Crystal, Symmetry, Theory, Result
Cd3SeTe2, #164, PBE, unit cell volume 163.2 Å³; number of atoms in the cell 6; volume per atom 27.19 Å³
SnSi2O6, C222, PBE, unit cell volume 296.1 Å³; number of atoms in the cell 18
ZnSiCS, P3m1, MACE-MPA-0 (machine-learned potential), unit cell volume (Z = 1) 58.14 Å³
yttrium gold indium selenide YAu2InSe5, #194, r²SCAN+rVV10, unit cell volume 458.5 Å³; number of atoms in the cell 18
MgPdO3, R-3, TM, unit cell volume (hexagonal axes) 316.4 Å³; number of atoms in the cell 30; volume per atom 10.55 Å³
lithium indium tin selenide LiInSn2Se4, #12, r²SCAN+rVV10, unit cell volume 393.1 Å³; number of formula units Z 2
AlIn5Ga2Te3Se5, Pm, PBE+D3(BJ), unit cell volume 473.9 Å³; number of formula units Z 1; volume per atom 29.62 Å³
Ba2IrNiZn6 intermetallic, #166, PBEsol, "unit cell volume (hexagonal axes, Z = 3) 626.6 Å³"
monazite-type BiPO4, P21/c, r2SCAN, unit cell volume 297.1 Å³; number of formula units Z 4; volume per atom 12.38 Å³
chromium selenide bromide (CrSeBr), #59, r²SCAN+rVV10, unit cell volume (Z = 2) 141.7 Å³; volume per atom 23.61 Å³
nickel titanium oxide Ni34Ti3O40, #139, r²SCAN+U, unit cell volume (Z = 2) 1466 Å³
Rb2InCrF6, Fm-3m, PBE+U, unit cell volume 757.6 Å³; number of atoms in the cell 40; volume per atom 18.94 Å³
B2 YAu, Pm-3m, r²SCAN+D3, unit cell volume 45.30 Å³; number of formula units Z 1
BaAuSn3 intermetallic, #107, PBEsol, unit cell volume 277.5 Å³; number of atoms in the cell 10; volume per atom 27.75 Å³
Li2GeS3, Imm2, N12, unit cell volume 235.7 Å³; number of atoms in the cell 12
Mn2Fe2N, P4/mmm, MACE-MPA-0 (machine-learned potential), unit cell volume 51.96 Å³; number of formula units Z 1
calcium zinc germanide CaZnGe, #194, PBEsol, unit cell volume (Z = 2) 125.8 Å³; volume per atom 20.96 Å³
TiV2CN2, #156, HSE06, unit cell volume (Z = 1) 54.17 Å³
Ti3Sb, Pm-3n, PET-MAD-S 1.6 (machine-learned potential), unit cell volume 140.6 Å³; number of formula units Z 2
NbCo3 intermetallic, #139, MACE-MPA-0 (machine-learned potential), unit cell volume 99.43 Å³; number of atoms in the cell 8; volume per atom 12.43 Å³
Mo2GeB2, #59, r2SCAN, unit cell volume (10 atoms) 123.9 Å³; volume per atom 12.39 Å³
sodium sulphide (Na2S), #194, r2SCAN, unit cell volume 120.5 Å³; number of atoms in the cell 6; volume per atom 20.09 Å³
CdZn4O5, Cm, SevenNet-0 (machine-learned potential), unit cell volume 264.4 Å³; number of formula units Z 2
La6Ge2Sb3Te, C2/m, r²SCAN+rVV10, unit cell volume 797.0 Å³; number of atoms in the cell 24